Simulation summary

Q: What does r²SCAN give for Yb2RuH6 (space group Fm-3m)?
A: The energy above hull (E$_{hull}$) is 0.0 meV/atom, the cohesive energy E$_{c}$ is 3.40 eV per atom, the density of states at the Fermi level is 0.32 per eV per atom, the unrenormalised electronic heat capacity coefficient is 6.84 mJ/(mol K²), the density ρ is 8.32 g/cm³ and the formation enthalpy with spin-orbit coupling is -0.682 eV per atom.
In the lab, it shows a density of 7.68 g/cm³ (H6RuSr2 type).

Q: What does r²SCAN give for C$_{3}$Hf$_{2}$Nb (space group Immm)?
A: The energy above hull (E$_{hull}$) is 2 meV/atom, the cohesive energy E$_{c}$ is 7.95 eV per atom, the density of states at the Fermi level is 0.25 per eV per atom, the unrenormalised electronic heat capacity coefficient is 3.48 mJ/(mol K²), the density ρ is 11.18 g/cm³ and the formation enthalpy with spin-orbit coupling is -0.951 eV per atom.

Task: estimate the r2SCAN+U result for CsCr2ZrO8 (space group P-3m1).
Answer: energy above hull (E$_{hull}$) 62 meV/atom, density of states at the Fermi level 0.28 per eV per atom, unrenormalised electronic heat capacity coefficient 7.9 mJ/(mol K²) and density ρ 3.36 g/cm³

Q: What does r²SCAN give for ZrGa (space group I41/amd)?
A: The energy above hull (E$_{hull}$) is 0.0 meV/atom, the cohesive energy E$_{c}$ is 4.99 eV per atom, the density of states at the Fermi level is 0.47 per eV per atom, the unrenormalised electronic heat capacity coefficient is 2.22 mJ/(mol K²) and the density ρ is 6.96 g/cm³.

Task: estimate the r2SCAN+rVV10 result for NiTe$_{5}$V (space group Cmcm).
Answer: energy above hull (E$_{hull}$) 77 meV/atom, cohesive energy E$_{c}$ 3.46 eV per atom, density of states at the Fermi level 0.32 per eV per atom, unrenormalised electronic heat capacity coefficient 5.32 mJ/(mol K²), density ρ 7.01 g/cm³ and formation enthalpy with spin-orbit coupling -0.259 eV per atom

Task: estimate the r²SCAN result for Fe$_{2}$Se$_{2}$Y$_{7}$ (space group Imm2).
Answer: energy above hull (E$_{hull}$) 75 meV/atom, cohesive energy E$_{c}$ 4.59 eV per atom, density of states at the Fermi level 0.42 per eV per atom, unrenormalised electronic heat capacity coefficient 10.9 mJ/(mol K²) and density ρ 5.32 g/cm³

Q: What does r²SCAN give for ScVMn4 (space group R3m)?
A: The energy above hull (E$_{hull}$) is 119 meV/atom, the cohesive energy E$_{c}$ is 3.63 eV per atom, the density of states at the Fermi level is 0.69 per eV per atom, the unrenormalised electronic heat capacity coefficient is 9.72 mJ/(mol K²) and the density ρ is 5.65 g/cm³.

Task: estimate the r²SCAN result for ScCu5Ga2 (space group P4/mmm).
Answer: energy above hull (E$_{hull}$) 77 meV/atom, cohesive energy E$_{c}$ 3.84 eV per atom, density of states at the Fermi level 0.27 per eV per atom, unrenormalised electronic heat capacity coefficient 5.12 mJ/(mol K²) and density ρ 7.76 g/cm³

Task: estimate the r²SCAN result for Co$_{9}$NiW$_{2}$ (space group P4/mmm).
Answer: energy above hull (E$_{hull}$) 140 meV/atom, cohesive energy E$_{c}$ 5.13 eV per atom, density of states at the Fermi level 0.74 per eV per atom, unrenormalised electronic heat capacity coefficient 20.9 mJ/(mol K²), density ρ 11.86 g/cm³ and formation enthalpy with spin-orbit coupling 0.135 eV per atom

Q: What does r²SCAN give for filled skutterudite BaCo$_{4}$Sb$_{12}$?
A: The energy above hull (E$_{hull}$) is 39 meV/atom, the cohesive energy E$_{c}$ is 3.26 eV per atom, the density of states at the Fermi level is 0.32 per eV per atom, the unrenormalised electronic heat capacity coefficient is 12.9 mJ/(mol K²), the density ρ is 7.80 g/cm³ and the formation enthalpy with spin-orbit coupling is -0.229 eV per atom.

Q: What does r²SCAN give for Ga$_{2}$La$_{2}$Sr (space group P4/mbm)?
A: The energy above hull (E$_{hull}$) is 71 meV/atom, the cohesive energy E$_{c}$ is 3.55 eV per atom, the density of states at the Fermi level is 0.72 per eV per atom, the unrenormalised electronic heat capacity coefficient is 8.55 mJ/(mol K²) and the density ρ is 5.39 g/cm³.

Q: What does r²SCAN give for FeNiRhCu (space group F-43m)?
A: The energy above hull (E$_{hull}$) is 61 meV/atom, the cohesive energy E$_{c}$ is 4.74 eV per atom, the density of states at the Fermi level is 0.33 per eV per atom, the unrenormalised electronic heat capacity coefficient is 3.16 mJ/(mol K²) and the density ρ is 9.61 g/cm³.

Q: What does r²SCAN give for Rh$_{3}$Sn (space group I4/mmm)?
A: The energy above hull (E$_{hull}$) is 21 meV/atom, the cohesive energy E$_{c}$ is 5.16 eV per atom, the density of states at the Fermi level is 0.89 per eV per atom, the unrenormalised electronic heat capacity coefficient is 8.36 mJ/(mol K²), the density ρ is 11.73 g/cm³ and the formation enthalpy with spin-orbit coupling is -0.266 eV per atom.

Q: What does r²SCAN give for B$_{2}$Co$_{2}$Nd (space group I4/mmm)?
A: The energy above hull (E$_{hull}$) is 0.0 meV/atom, the density of states at the Fermi level is 0.36 per eV per atom, the unrenormalised electronic heat capacity coefficient is 4.25 mJ/(mol K²) and the density ρ is 7.45 g/cm³.

Task: estimate the r²SCAN result for IrNi$_{3}$Rh (space group P$\bar{1}$).
Answer: energy above hull (E$_{hull}$) 32 meV/atom, cohesive energy E$_{c}$ 5.28 eV per atom, density of states at the Fermi level 1.00 per eV per atom, unrenormalised electronic heat capacity coefficient 11.80 mJ/(mol K²), density ρ 12.88 g/cm³ and formation enthalpy with spin-orbit coupling 0.014 eV per atom

Task: estimate the r²SCAN result for Pd6Ag2B (space group Fm-3m).
Answer: energy above hull (E$_{hull}$) 0.0 meV/atom, cohesive energy E$_{c}$ 4.26 eV per atom, density of states at the Fermi level 0.30 per eV per atom, unrenormalised electronic heat capacity coefficient 6.30 mJ/(mol K²) and density ρ 10.83 g/cm³

Task: estimate the r²SCAN result for CoRh$_{3}$Sc$_{4}$ (space group P4/mmm).
Answer: energy above hull (E$_{hull}$) 0.0 meV/atom, cohesive energy E$_{c}$ 5.53 eV per atom, density of states at the Fermi level 0.29 per eV per atom, unrenormalised electronic heat capacity coefficient 5.44 mJ/(mol K²) and density ρ 6.97 g/cm³

Task: estimate the r2SCAN+rVV10 result for CrRb$_{3}$Sc$_{3}$Se$_{8}$ (space group R$\bar{3}$m).
Answer: energy above hull (E$_{hull}$) 56 meV/atom, cohesive energy E$_{c}$ 4.29 eV per atom, density of states at the Fermi level 0.24 per eV per atom, unrenormalised electronic heat capacity coefficient 8.5 mJ/(mol K²) and density ρ 4.30 g/cm³

Task: estimate the r2SCAN+rVV10 result for La$_{3}$N (space group P6$_{3}$/mcm).
Answer: energy above hull (E$_{hull}$) 75 meV/atom, cohesive energy E$_{c}$ 5.11 eV per atom, density of states at the Fermi level 0.71 per eV per atom, unrenormalised electronic heat capacity coefficient 6.64 mJ/(mol K²) and density ρ 5.98 g/cm³

Task: estimate the r²SCAN result for Al$_{3}$Pd$_{4}$Sc (space group R$\bar{3}$m).
Answer: energy above hull (E$_{hull}$) 29 meV/atom, cohesive energy E$_{c}$ 4.82 eV per atom, density of states at the Fermi level 0.39 per eV per atom, unrenormalised electronic heat capacity coefficient 7.44 mJ/(mol K²) and density ρ 7.58 g/cm³

Task: estimate the r2SCAN+rVV10 result for Ag$_{2}$BaBiP (space group P4/nmm).
Answer: energy above hull (E$_{hull}$) 37 meV/atom, cohesive energy E$_{c}$ 3.44 eV per atom, density of states at the Fermi level 0.24 per eV per atom, unrenormalised electronic heat capacity coefficient 2.85 mJ/(mol K²), density ρ 7.94 g/cm³ and formation enthalpy with spin-orbit coupling -0.501 eV per atom

Task: estimate the r²SCAN result for O$_{3}$RhSr (space group I4/mcm).
Answer: energy above hull (E$_{hull}$) 33 meV/atom, cohesive energy E$_{c}$ 4.97 eV per atom, density of states at the Fermi level 0.33 per eV per atom, unrenormalised electronic heat capacity coefficient 3.90 mJ/(mol K²) and density ρ 6.54 g/cm³

Q: What does r²SCAN give for Al$_{2}$CY$_{6}$ (space group Fm$\bar{3}$m)?
A: The energy above hull (E$_{hull}$) is 30 meV/atom, the cohesive energy E$_{c}$ is 4.77 eV per atom, the density of states at the Fermi level is 0.76 per eV per atom, the unrenormalised electronic heat capacity coefficient is 16.11 mJ/(mol K²) and the density ρ is 4.35 g/cm³.

Q: What does r2SCAN+rVV10 give for AgOs2O2Br6 (space group Cm)?
A: The energy above hull (E$_{hull}$) is 0.0 meV/atom, the cohesive energy E$_{c}$ is 3.71 eV per atom, the density of states at the Fermi level is 0.49 per eV per atom, the unrenormalised electronic heat capacity coefficient is 12.6 mJ/(mol K²), the density ρ is 6.63 g/cm³ and the formation enthalpy with spin-orbit coupling is -0.540 eV per atom.

Q: What does r²SCAN give for δ-Al$_{3}$Pd$_{2}$ (space group P$\bar{3}$m1)?
A: The energy above hull (E$_{hull}$) is 0.0 meV/atom, the cohesive energy E$_{c}$ is 4.60 eV per atom, the density of states at the Fermi level is 0.22 per eV per atom, the unrenormalised electronic heat capacity coefficient is 2.55 mJ/(mol K²) and the density ρ is 6.14 g/cm³.
When Al3Pd2 (P-3m1) is measured, the density is 6.132 g/cm³ (X-ray).

Task: estimate the r2SCAN+U+rVV10 result for Br$_{5}$FeI (space group C2/c).
Answer: energy above hull (E$_{hull}$) 109 meV/atom, density of states at the Fermi level 0.23 per eV per atom, unrenormalised electronic heat capacity coefficient 3.85 mJ/(mol K²), density ρ 4.06 g/cm³ and formation enthalpy with spin-orbit coupling -0.292 eV per atom

Task: estimate the r²SCAN result for Al$_{2}$Ga$_{8}$In (space group C2/m).
Answer: energy above hull (E$_{hull}$) 109 meV/atom, cohesive energy E$_{c}$ 2.83 eV per atom, density of states at the Fermi level 0.33 per eV per atom, unrenormalised electronic heat capacity coefficient 8.7 mJ/(mol K²) and density ρ 5.58 g/cm³

Task: estimate the r²SCAN result for F$_{12}$K$_{3}$Zn$_{4}$ (space group Im$\bar{3}$m).
Answer: energy above hull (E$_{hull}$) 2 meV/atom, cohesive energy E$_{c}$ 3.66 eV per atom, density of states at the Fermi level 0.31 per eV per atom, unrenormalised electronic heat capacity coefficient 13.9 mJ/(mol K²) and density ρ 3.97 g/cm³

Q: What does r2SCAN+U give for Na$_{5}$Np$_{3}$O$_{12}$ (space group P$\bar{6}$2m)?
A: The energy above hull (E$_{hull}$) is 48 meV/atom, the density of states at the Fermi level is 0.36 per eV per atom, the unrenormalised electronic heat capacity coefficient is 16.8 mJ/(mol K²), the density ρ is 6.15 g/cm³ and the DOS(E$_{F}$) (with SOC) is 0.36 per eV per atom.

Q: What does r²SCAN give for Hf8MnPd3 (space group P4/mmm)?
A: The energy above hull (E$_{hull}$) is 30 meV/atom, the cohesive energy E$_{c}$ is 5.91 eV per atom, the density of states at the Fermi level is 0.69 per eV per atom, the unrenormalised electronic heat capacity coefficient is 19.6 mJ/(mol K²), the density ρ is 12.83 g/cm³ and the formation enthalpy with spin-orbit coupling is -0.382 eV per atom.

Q: What does r2SCAN+rVV10 give for AsLa$_{2}$Pt (space group Cmcm)?
A: The energy above hull (E$_{hull}$) is 77 meV/atom, the cohesive energy E$_{c}$ is 5.87 eV per atom, the density of states at the Fermi level is 0.73 per eV per atom, the unrenormalised electronic heat capacity coefficient is 6.92 mJ/(mol K²), the density ρ is 8.37 g/cm³ and the formation enthalpy with spin-orbit coupling is -1.441 eV per atom.

Q: What does r2SCAN+rVV10 give for AuBa$_{2}$NRh (space group P4/mmm)?
A: The energy above hull (E$_{hull}$) is 0.0 meV/atom, the cohesive energy E$_{c}$ is 4.50 eV per atom, the density of states at the Fermi level is 0.39 per eV per atom, the unrenormalised electronic heat capacity coefficient is 4.60 mJ/(mol K²), the density ρ is 7.99 g/cm³ and the formation enthalpy with spin-orbit coupling is -0.713 eV per atom.